Crystal & Symmetry & Theory & Result \\
\hline
Er2TiTa2Si4 & Pnma & r²SCAN & conventional cell volume (36 atoms) 631.1 Å³; volume per atom 17.53 Å³ \\
SbO$_2$ & Fm-3m, #225 & GGA-PBEsol & unit cell volume 143.6 Å³; number of atoms in the cell 12 \\
C$_6$H$_6$IP & P2$_1$/m, #11 & r²SCAN+D3(BJ) & volume of the unit cell 375.0 Å³; number of formula units Z 2 \\
Mg2Hg2Zn3Te7 & R3m & r²SCAN+rVV10 & cell volume (hexagonal axes) 1321 Å³; number of formula units Z 3; volume per atom 31.45 Å³ \\